Computed values

DFT-HSE06 gives a random alloy of Sb2S1.125Se1.875 in Pnma a bandgap to the lowest conduction state at the zone-edge wave vector (0.5, 0, 0) of 1.79 eV and a separation between the VBM and the conduction-band edge close to wave vector (0.04, 0.28, 0.01) of 1.88 eV.